Computed values

Formula  Space group  Theory  Volume of the unit cell [Å³]  Number of formula units Z
InSb<sub>2</sub>  P-3m1, #164  MS2  82.87  1